Q: What does r²SCAN+rVV10 give for YSc2Te (Cmcm)?
A: The sizes of spin moments (with spin-orbit coupling, Sc) is 0.24 μB and the net spin moment (with spin-orbit coupling) is 1.08 μB per formula unit.

Task: estimate the HSE result for tetragonal Sc2AuAl intermetallic (P4/mmm, No. 123).
Answer: volume 20 Å³ per atom